Simulation summary

tetragonal zirconia-type HfO2 (101) with an AgMg (110) overlayer; r²SCAN+rVV10 with HSE06 band edges; electron barrier: 1.85 eV
Ca2CuTeO6 in P21/c; r²SCAN; energy above hull: 31 meV/atom; cohesive energy: 4.76 eV/atom; density: 5.19 g/cm³; formation energy with spin-orbit coupling: -2.019 eV/atom
LaAs3O9 in Cmcm; r²SCAN; electrons per atom (filled shells, As 4p): 1.2; band centre from the valence band top (filled shells, As 4p): -6.24 eV; electrons per atom (filled shells, O 2p): 4.9; band centre from the valence band top (filled shells, O 2p): -3.05 eV
ZrTiB2 in P21/c; r²SCAN; density of states within about 0.4 eV of the Fermi level: 0.546 states/eV per atom
BaAlSi5O2N7 in P1, #1; r²SCAN (remark: signs depend on the cell's orientation); Pockels coefficient (r22): 3.40 pm/V; Pockels coefficient (r33): -2.33 pm/V; Pockels coefficient (r12): -1.66 pm/V; Pockels coefficient (r11): 1.62 pm/V; Pockels coefficient (r13): 1.55 pm/V; Pockels coefficient (r61): -1.16 pm/V
MgHf2Pt4Zn in R-3m, #166; r²SCAN; lattice constant a: 4.552 Å; lattice constant c: 22.26 Å; density: 15.30 g/cm³; mean distance to the nearest neighbour: 2.770 Å
rhombohedral lithium niobate in R3c, #161, point defect Nb_Li; DD-RSH-CAM; emission width at 300 K (hole capture at charge +3): 0.80 eV
La2NbIr4Ge3 in P-4m2, #115; r²SCAN; absorption of a small sphere in water (400 to 700 nm): 10 μm²/μm³; absorption of a small sphere in water (700 to 1350 nm): 5.6 μm²/μm³